Calculated properties

Crystal	Symmetry	Functional	Remark	Onset of direct absorption at 1 per μm [eV]	Theoretical onset above band gap [eV]	Onset of direct absorption at 10 per μm [eV]	Direct absorption at 589 nm [per μm]	Efficiency of an ideal solar cell 0.5 μm thick by direct absorption [%]
MgGeF6·6H2O	P21/c	r²SCAN+rVV10 shifted to the HSE06 gap	-	7.41	0.18	9.49	0.00	0.0
HfNF	P21/c	r²SCAN shifted to the HSE06 gap	-	4.15	0.48	4.30	0.00	0.0
Tl3DyAs2O6	P-3m1	r²SCAN shifted to the HSE06 gap	4f levels left out	3.59	0.10	3.99	0.00	0.9
C14H18BrNO4S	P2_1, No. 4	r²SCAN+rVV10 shifted to the HSE06 gap	-	5.25	0.02	5.25	0.00	0.0
KPmIn2I6	R3, No. 146	r²SCAN+rVV10 shifted to the HSE06 gap	4f levels left out	3.13	0.10	3.34	0.00	3.1
TlCdVF6	Imma	r²SCAN+U shifted to the HSE06 gap	-	4.57	0.92	5.95	0.00	0.1
C3H6KNO5	P2_1/c, No. 14	r²SCAN+rVV10 shifted to the HSE06 gap	-	6.19	0.00	6.38	0.00	0.0
AsF5	P6_3/mmc, No. 194	r²SCAN+rVV10 shifted to the HSE06 gap	-	8.21	0.60	8.45	0.00	0.0
AgBiCu2F8	I422	r²SCAN shifted to the HSE06 gap	-	3.95	0.03	3.96	0.00	0.0
C11H10AgN3O3	P2/c	r²SCAN+rVV10 shifted to the HSE06 gap	-	4.01	0.04	4.08	0.00	0.0
Pb2Cd3(SeO3)4I2	P2/c	r²SCAN shifted to the HSE06 gap + SOC	-	3.65	0.08	3.91	0.00	0.8
Rb3BiCl6	P21/c	r²SCAN+rVV10 shifted to the HSE06 gap	-	5.15	0.04	5.23	0.00	0.0
Cs2Ba(O2)2	I-42d, No. 122	r²SCAN shifted to the HSE06 gap	-	4.23	0.12	4.79	0.00	0.0
Ba3PdAl10O20	C2/m, No. 12	r²SCAN shifted to the HSE06 gap	-	4.41	0.45	4.72	0.00	0.0
CsBiBeS3	P21/m	r²SCAN+rVV10 shifted to the HSE06 gap	-	2.92	0.33	3.60	0.00	4.6
KHg(OCN)3	Pnma	r²SCAN shifted to the HSE06 gap	-	4.94	0.17	6.04	0.00	0.0
BaLa2F8	P4/mmm	r²SCAN shifted to the HSE06 gap	-	9.23	0.42	9.34	0.00	0.0
K2VBr4	Cmmm	r²SCAN+U+rVV10 shifted to the HSE06 gap	-	4.44	0.52	5.96	0.00	0.0
C4H4N4Cl2	P2_1/c, No. 14	r²SCAN+rVV10 shifted to the HSE06 gap	-	3.00	0.09	3.03	0.00	4.1
Ba4ScWReO12	R3m, No. 160	r²SCAN shifted to the HSE06 gap	-	3.49	0.23	3.74	0.00	1.6
La6MnSn2S14	P3, No. 143	r²SCAN shifted to the HSE06 gap	-	2.85	0.15	3.63	0.00	5.5
Gd6TeO12	R-3, No. 148	r²SCAN shifted to the HSE06 gap	-	4.77	0.31	5.97	0.00	0.0
Cu2ScCrO4	P-3m1, No. 164	r²SCAN+U shifted to the HSE06 gap	-	3.60	0.50	3.67	0.00	0.7
AgVO3	P2_1/m, No. 11	r²SCAN shifted to the HSE06 gap	-	3.24	0.34	3.29	0.00	2.3
Li3CuAl2O6	C2/m, No. 12	r²SCAN shifted to the HSE06 gap	-	3.09	0.08	3.24	0.00	3.3
2H-ZnS	-	r²SCAN shifted to the HSE06 gap	-	3.49	0.04	4.78	0.00	1.3
C9H15NO7	Cc	r²SCAN+rVV10 shifted to the HSE06 gap	-	6.59	0.09	7.47	0.00	0.0
CsBeVO4	Pnma, No. 62	r²SCAN shifted to the HSE06 gap	-	4.87	0.03	5.10	0.00	0.0
KH4Cl5	I41/a	r²SCAN shifted to the HSE06 gap	-	7.21	0.24	7.77	0.00	0.0
CaThSi2O7	C2, No. 5	r²SCAN shifted to the HSE06 gap	-	6.91	0.56	7.42	0.00	0.0
BaThWN4	P2_1/m, No. 11	r²SCAN shifted to the HSE06 gap	-	3.42	0.05	3.85	0.00	1.6
LiBa3RuO6	R-3c, No. 167	r²SCAN shifted to the HSE06 gap	-	2.91	0.00	3.00	0.00	4.4